Ca2 S1 Sb2 Sr2 [#139] by HSE06 -> unit cell volume (Z = 2) 462.3 Å³
ZnPdGa2Te5 [P3m1] by r²SCAN+rVV10 -> unit cell volume (Z = 1) 258.8 Å³
In1 Na3 O2 [#47] by revPBE -> unit cell volume 113.5 Å³, number of formula units Z 1
Ag8 Ni1 [#139] by SevenNet-l3i5 (machine-learned potential) -> unit cell volume (18 atoms) 312.3 Å³
mullite-type Bi$_{2}$Ga$_{4}$O$_{9}$ by HSEsol -> unit cell volume (30 atoms) 381.3 Å³, volume per atom 12.71 Å³
Ga2 In1 N3 [#164] by PBE -> unit cell volume 130.3 Å³, number of formula units Z 2
CoNbSi2 [Pmmm] by PBE -> unit cell volume 53.44 Å³, number of atoms in the cell 4
RbNbO3 [Pm-3m] by PBEsol -> unit cell volume 65.25 Å³, number of atoms in the cell 5, volume per atom 13.05 Å³
Ba2 La1 Nb1 O6 [#12] by RPBE -> unit cell volume (Z = 2) 339.4 Å³
Al3 Ru4 Ti1 [#65] by MACE-MPA-0 (machine-learned potential) -> unit cell volume 445.2 Å³, number of atoms in the cell 32
La3Ir7Pd2 [R-3m] by SG4 -> unit cell volume (hexagonal axes, 36 atoms) 649.7 Å³
InNaO [P4/mmm] by PBEsol -> unit cell volume 49.80 Å³, number of formula units Z 1
C5 Si4 Sn1 [#82] by PET-MAD-S 1.6 (machine-learned potential) -> unit cell volume 227.3 Å³, number of formula units Z 2
Zn5S3SeTe [Imm2] by PET-OMAD-S (machine-learned potential) -> unit cell volume (20 atoms) 428.8 Å³
Bi1 Ga1 Se3 [#160] by r²SCAN+rVV10 -> unit cell volume (hexagonal axes, Z = 3) 380.3 Å³
Al2 Ge1 N4 Zn1 [#82] by r²SCAN+D3(BJ)-ATM -> unit cell volume (Z = 2) 172.2 Å³
La3Ta3N8 [Pc] by r2SCAN -> unit cell volume (28 atoms) 394.5 Å³, volume per atom 14.09 Å³
Bi2 Ge3 Se6 [#166] by vdW-DF-cx -> unit cell volume (hexagonal axes, Z = 3) 817.7 Å³
Pd3 Pt1 Sn4 [#6] by MACE-MPA-0 (machine-learned potential) -> unit cell volume 159.8 Å³, number of formula units Z 1
Cu1 Mg1 Mo2 O8 [#3] by PET-OMat-S (machine-learned potential) -> unit cell volume 134.0 Å³, number of formula units Z 1
F1 Li1 O3 S1 [#12] by rev-vdW-DF2 -> unit cell volume (24 atoms) 311.3 Å³
TaNbB3 [Cmcm] by r2SCAN -> unit cell volume 200.2 Å³, number of formula units Z 4
N2 Nb1 Zr1 [#166] by PBE -> unit cell volume (hexagonal axes, Z = 3) 137.0 Å³
Al1 As2 In4 P3 [#119] by PBEsol -> unit cell volume (20 atoms) 508.1 Å³, volume per atom 25.41 Å³
Co2 Se4 V1 [#8] by r2SCAN -> unit cell volume 241.2 Å³, number of atoms in the cell 14
Fe2 Ge1 Mn1 O6 [#146] by r²SCAN+U -> unit cell volume (hexagonal axes, Z = 3) 304.5 Å³, volume per atom 10.15 Å³
InGaN2 [I-42d] by PBE -> unit cell volume (16 atoms) 220.2 Å³
Cu4 Pd1 Yb1 [#216] by MACE-MPA-0 (machine-learned potential) -> unit cell volume (24 atoms) 350.2 Å³
GaSiTe [P-3m1] by r2SCAN -> unit cell volume 177.2 Å³, number of atoms in the cell 6, volume per atom 29.53 Å³
Ba1 Ga5 Sc4 [#123] by PET-OMAD-S (machine-learned potential) -> unit cell volume 202.7 Å³, number of formula units Z 1, volume per atom 20.27 Å³
Mn1 Ni1 Pd2 [#123] by LDA (remark: not the ground state) -> unit cell volume 51.47 Å³, number of atoms in the cell 4
ordered GaCl$_{0.5}$Br$_{2.5}$ [#6] by rev-vdW-DF2 -> unit cell volume 259.9 Å³, number of atoms in the cell 8